We ran r2SCAN meta-GGA on cubic In12PdLa4 (Im-3m, cubic) and found that its average energy of a set of vacancies is 1.12 eV.

When orthorhombic Ga4Ni4Y3 (Immm, orthorhombic) is calculated with r2SCAN meta-GGA, the average energy of a set of vacancies is 1.46 eV.

We ran r2SCAN meta-GGA on tetragonal Cu2MgY2 (P4/mbm, tetragonal) and found that its average energy of a set of vacancies is 1.37 eV.